We ran r2SCAN meta-GGA on HfNa$_{2}$Se$_{3}$ in C2/m and found that its energy above hull (E$_{hull}$) is 0.0 meV/atom, its cohesive energy is 4.22 eV/atom, its mass density is 5.39 g/cc and its E$_{form}$ (SOC) is -1.534 eV/atom.

We ran r2SCAN+rVV10 on C$_{13}$H$_{18}$N$_{2}$O$_{5}$ in P2$_{1}$ and found that its energy above hull (E$_{hull}$) is 205 meV/atom, its cohesive energy is 4.68 eV/atom and its mass density is 1.47 g/cc.

We ran r2SCAN meta-GGA on BaCe2ZnN4 in Cmcm and found that its energy above hull (E$_{hull}$) is 0.0 meV/atom, its cohesive energy is 5.07 eV/atom and its mass density is 6.90 g/cc.

When C$_{5}$H$_{10}$ClN$_{3}$ in P2$_{1}$/c is calculated with r2SCAN+rVV10, the energy above hull (E$_{hull}$) is 127 meV/atom, the cohesive energy is 4.33 eV/atom and the mass density is 1.40 g/cc.

When TlLu2CuS4 in Cmcm is calculated with r2SCAN meta-GGA, the energy above hull (E$_{hull}$) is 0.0 meV/atom, the cohesive energy is 4.93 eV/atom, the mass density is 7.06 g/cc and the E$_{form}$ (SOC) is -1.601 eV/atom.

When AgBSe2 in P21 is calculated with r2SCAN+rVV10, the energy above hull (E$_{hull}$) is 104 meV/atom, the cohesive energy is 3.79 eV/atom and the mass density is 5.37 g/cc.

We ran r2SCAN meta-GGA on PtSe in P42/mmc and found that its energy above hull (E$_{hull}$) is 17 meV/atom, its cohesive energy is 4.48 eV/atom, its mass density is 10.51 g/cc and its E$_{form}$ (SOC) is -0.342 eV/atom.

When Sr6N3HCl2 in P-3m1 is calculated with r2SCAN meta-GGA, the energy above hull (E$_{hull}$) is 1 meV/atom, the cohesive energy is 3.88 eV/atom and the mass density is 4.03 g/cc.

When C$_{5}$H$_{9}$N$_{3}$S in P$\bar{1}$ is calculated with r2SCAN+rVV10, the energy above hull (E$_{hull}$) is 208 meV/atom, the cohesive energy is 4.33 eV/atom and the mass density is 1.35 g/cc.

We ran r2SCAN+U+rVV10 on RbCuCl3 in C2/c and found that its energy above hull (E$_{hull}$) is 0.0 meV/atom and its mass density is 3.43 g/cc.

We ran r2SCAN meta-GGA on Li2CaMgCl6 in R3 and found that its energy above hull (E$_{hull}$) is 24 meV/atom, its cohesive energy is 3.75 eV/atom and its mass density is 2.23 g/cc.

When MgXe$_{2}$F$_{16}$As$_{2}$ in Pbam is calculated with r2SCAN+rVV10, the energy above hull (E$_{hull}$) is 0.0 meV/atom, the cohesive energy is 3.14 eV/atom, the mass density is 3.70 g/cc and the E$_{form}$ (SOC) is -2.094 eV/atom.

When AgK$_{3}$H$_{4}$ in Imm2 is calculated with r2SCAN meta-GGA, the energy above hull (E$_{hull}$) is 76 meV/atom, the cohesive energy is 2.00 eV/atom and the mass density is 2.44 g/cc.

When SrLiP$_{3}$O$_{9}$ in P$\bar{1}$ is calculated with r2SCAN meta-GGA, the energy above hull (E$_{hull}$) is 0.0 meV/atom, the cohesive energy is 5.43 eV/atom and the mass density is 3.14 g/cc.

We ran r2SCAN+rVV10 on CaRbSbS$_{4}$ in P2$_{1}$/m and found that its energy above hull (E$_{hull}$) is 44 meV/atom, its cohesive energy is 3.76 eV/atom, its mass density is 3.13 g/cc and its E$_{form}$ (SOC) is -1.164 eV/atom.

When C$_{15}$H$_{14}$CuIN$_{6}$O$_{2}$ in P$\bar{1}$ is calculated with r2SCAN+rVV10, the energy above hull (E$_{hull}$) is 370 meV/atom, the cohesive energy is 4.80 eV/atom, the mass density is 2.03 g/cc and the E$_{form}$ (SOC) is 0.032 eV/atom.

When AuK$_{3}$I$_{2}$ in Immm is calculated with r2SCAN+rVV10, the energy above hull (E$_{hull}$) is 53 meV/atom, the cohesive energy is 2.75 eV/atom, the mass density is 3.87 g/cc and the E$_{form}$ (SOC) is -1.133 eV/atom.

When CaAg2S2 in P-3m1 is calculated with r2SCAN meta-GGA, the energy above hull (E$_{hull}$) is 21 meV/atom, the cohesive energy is 3.78 eV/atom and the mass density is 5.13 g/cc.

We ran r2SCAN+rVV10 on SrH$_{4}$P$_{2}$O$_{6}$ in P$\bar{1}$ and found that its energy above hull (E$_{hull}$) is 5 meV/atom, its cohesive energy is 4.67 eV/atom and its mass density is 2.83 g/cc.

We ran r2SCAN+rVV10 on C$_{12}$H$_{12}$Cl$_{2}$GaN in P2$_{1}$ and found that its energy above hull (E$_{hull}$) is 158 meV/atom, its cohesive energy is 4.85 eV/atom and its mass density is 1.68 g/cc.

We ran r2SCAN+rVV10 on CsNa2PuI6 in No. 146 and found that its energy above hull (E$_{hull}$) is 45 meV/atom, its cohesive energy is 3.03 eV/atom, its mass density is 4.57 g/cc and its E$_{form}$ (SOC) is -1.460 eV/atom.

When PdMnCl$_{6}$ in P$\bar{3}$1m is calculated with r2SCAN+U+rVV10, the energy above hull (E$_{hull}$) is 53 meV/atom and the mass density is 3.16 g/cc.

We ran r2SCAN+rVV10 on BiSeBr in P63mc and found that its energy above hull (E$_{hull}$) is 7 meV/atom, its cohesive energy is 2.87 eV/atom, its mass density is 6.44 g/cc and its E$_{form}$ (SOC) is -0.532 eV/atom. In the lab, BiSeBr (Pnma) shows a density of 6.94 g/cm³ (298 K, X-ray).

We ran r2SCAN+rVV10 on HoLiK$_{2}$Cl$_{6}$ in P2$_{1}$/c (remark: 4f levels left out) and found that its energy above hull (E$_{hull}$) is 15 meV/atom and its mass density is 3.01 g/cc.

When VNaF$_{6}$ in C2/m is calculated with r2SCAN meta-GGA, the energy above hull (E$_{hull}$) is 0.0 meV/atom, the cohesive energy is 4.41 eV/atom and the mass density is 2.51 g/cc.

When leonardsenite (MgAlF$_{5}$·2H$_{2}$O) is calculated with r2SCAN meta-GGA, the energy above hull (E$_{hull}$) is 0.0 meV/atom, the cohesive energy is 4.47 eV/atom and the mass density is 2.54 g/cc.

We ran r2SCAN+U on TiInF$_{4}$ in C2/c and found that its energy above hull (E$_{hull}$) is 0.0 meV/atom and its mass density is 4.33 g/cc.

We ran r2SCAN+rVV10 on Ag$_{2}$TlCsCl$_{4}$ in I222 and found that its energy above hull (E$_{hull}$) is 56 meV/atom, its cohesive energy is 3.02 eV/atom, its mass density is 4.88 g/cc and its E$_{form}$ (SOC) is -1.154 eV/atom.

We ran r2SCAN+rVV10 on GdLaCs$_{2}$S$_{4}$ in P$\bar{3}$m1 and found that its energy above hull (E$_{hull}$) is 9 meV/atom, its cohesive energy is 4.96 eV/atom and its mass density is 4.66 g/cc.

We ran r2SCAN+rVV10 on BiAsO3 in P21/m and found that its energy above hull (E$_{hull}$) is 98 meV/atom, its cohesive energy is 4.13 eV/atom, its mass density is 6.84 g/cc and its E$_{form}$ (SOC) is -1.207 eV/atom.

We ran r2SCAN+rVV10 on PuHg$_{2}$CsCl$_{8}$ in P$\bar{1}$ and found that its energy above hull (E$_{hull}$) is 86 meV/atom, its cohesive energy is 2.97 eV/atom, its mass density is 4.82 g/cc and its E$_{form}$ (SOC) is -1.584 eV/atom.

We ran r2SCAN+rVV10 on RhH$_{2}$Cl$_{6}$ in C2/c and found that its energy above hull (E$_{hull}$) is 72 meV/atom, its cohesive energy is 2.69 eV/atom and its mass density is 2.78 g/cc.